DFT results

Q: What does r2SCAN give for a dilute Cu solute in B4Re3 (P63/mmc, hexagonal)?
A: The Cu solution enthalpy is 1.79 eV, the solution energy of Cu referenced to its chemical potential at saturation is 1.79 eV and the ΔV per Cu atom is -0.3 Å3.

Q: What does r2SCAN give for a dilute Cu solute in N14Sc8Ti7 (P-1, triclinic)?
A: The Cu solution enthalpy is 3.32 eV, the solution energy of Cu referenced to its chemical potential at saturation is 3.32 eV, the ΔV per Cu atom is 1.2 Å3 and the heat of solution at saturation minus that from the element is 0.00 eV.